Computed values

r2SCAN meta-GGA run on TaNb2Ge2 (P4/mbm) finished: energy of formation = -0.46 eV/atom
r2SCAN meta-GGA run on Fe3RhSb8 (P2/m) finished: states at Fermi level with spin-orbit coupling = 0.28 per eV per atom
DFT (PBEsol) run on nickel (Ni) (Fm-3m) finished: density = 9.39 g/cm³, energy above competing phases = 0 meV/atom, states at Fermi level = 1.67 per eV per atom; vs experimental value: density = 8.902 g/cm³ (99.95% pure)
r2SCAN meta-GGA run on silver metaniobate (AgNbO3) (Pbcm) finished: electrons per atom (filled shells, Ag 4d) = 9.9, band centre from the valence band top (filled shells, Ag 4d) = -1.28 eV, electrons per atom (filled shells, Nb 4d) = 2.6, band centre from the valence band top (filled shells, Nb 4d) = -4.46 eV, electrons per atom (filled shells, O 2p) = 4.9, band centre from the valence band top (filled shells, O 2p) = -3.11 eV